{"formula": "Ti5P3", "sg": "P63/mcm", "xc": "r2SCAN meta-GGA", "√⟨u_c²⟩ of Ti at 298 K [Å]": 0.081, "rms displacement of Ti perpendicular to c at 298 K [Å]": 0.067, "√⟨u_c²⟩ of P at 298 K [Å]": 0.076, "rms displacement of P perpendicular to c at 298 K [Å]": 0.065}
{"formula": "Y2Zn6In", "sg": "P-3m1, trigonal", "xc": "PET-MAD-S 1.6 (machine-learned potential)", "bulk modulus B [GPa]": 71}
{"formula": "KTlBeCl4", "sg": "P21/m, monoclinic", "xc": "r2SCAN+rVV10", "E_hull [meV/atom]": 0.0, "cohesive energy [eV atom⁻¹]": 3.57, "crystal density [g/cm^3]": 3.69, "formation energy with SOC [eV atom⁻¹]": -1.767}
{"formula": "InGa2Al2Sb5", "sg": "Cm, monoclinic", "xc": "r2SCAN meta-GGA", "⟨d⟩ from the Sb site to its 4 NNs [Å]": 2.701}
{"formula": "InSbTeSe2", "sg": "R3m, rhombohedral", "case": "temperature: 900, bands: hse06, carriers: holes, doping: 19", "xc": "strained cells' stresses (r2SCAN)", "longitudinal modulus CL as entered in AMSET [GPa]": 40}
{"formula": "Mg3CdSb8", "sg": "P1, triclinic", "xc": "strained cells' levels (r2SCAN, without spin-orbit coupling)", "hole deformation potential Ξh [eV]": 0.7}
{"formula": "TaNb2WP4", "sg": "Pmm2, orthorhombic", "xc": "DFT (PBEsol)", "θD from the mean sound velocity [K]": 496.1}
{"formula": "LaPt2In", "sg": "P63/mmc", "xc": "r2SCAN meta-GGA", "shear modulus G [GPa]": 35.9, "elastic modulus [GPa]": 96.7, "Poisson ratio": 0.35, "crystal density [g/cm^3]": 12.1, "inverse volume compressibility [GPa]": 103, "universal elastic anisotropy index": 0.14}
{"formula": "Pt3Ge", "sg": "I4/mcm, tetragonal", "xc": "r2SCAN meta-GGA", "remark": "has imaginary modes; may be too low, without LO-TO splitting", "largest phonon frequency in the Brillouin zone [cm^-1]": 257}
{"formula": "Al0.5In0.5As–Al0.5Ga0.5As0.5Sb0.5 heterointerface, coherently strained to (001)-oriented InP", "xc": "HSE06 + SOC", "valence band offset ΔEv (positive if lower in Al0.5Ga0.5As0.5Sb0.5) [eV]": -0.456, "computed bandgap of Al0.5In0.5As [eV]": 1.429, "computed bandgap of Al0.5Ga0.5As0.5Sb0.5 [eV]": 1.462}
{"formula": "Tl2MnCl6", "sg": "Fm-3m, cubic", "xc": "HSE06 hybrid DFT", "computed direct gap Eg^dir [eV]": 1.54, "computed energy gap including spin-orbit interaction [eV]": 1.53}
{"formula": "SrCo2In9", "sg": "P6/mmm, hexagonal", "xc": "r2SCAN meta-GGA", "average volume per atom [Å3/atom]": 23.1}
{"formula": "Rb4Au2IBr", "sg": "P2/m, monoclinic", "xc": "r2SCAN+rVV10", "computed min. direct gap (incl. SOC) [eV]": 3.07}
{"formula": "GaSb–CdSe0.3125S0.6875 heterointerface, coherently strained to (110)-oriented InAs", "xc": "HSE06 + SOC", "remark": "this method failed a lab check: barrier for electrons", "conduction band offset ΔEc (positive if lower in GaSb) [eV]": -0.747}
{"formula": "CBr3F3Ge", "sg": "C2/m, monoclinic", "xc": "rVV10", "formation energy from the elements [eV atom⁻¹]": -1.20}
{"formula": "NbAu2Zn", "sg": "P4/mmm", "xc": "r2SCAN meta-GGA", "real part ε1 of the complex permittivity for 633 nm light": -3.3, "optical dielectric constant (imaginary part, 633 nm)": 14}